DFT results

r²SCAN+U gives magnesium zinc manganese oxide (Mg₁₄ZnMnO₁₆) in No. 47 a distance to the next valence band of its spin of 0.14 eV.
r²SCAN+U gives MnFeO3 in Ibca a distance to the next valence band of its spin of 0.07 eV.
r²SCAN+U+rVV10 gives thallium manganese chromium bromide (Tl₂MnCrBr₆) in No. 87 a distance to the next valence band of its spin of 0.65 eV.
r²SCAN predicts that potassium uranium nitride (K₂U₃N₆) in No. 12 has a distance to the next valence band of its spin of 1.22 eV.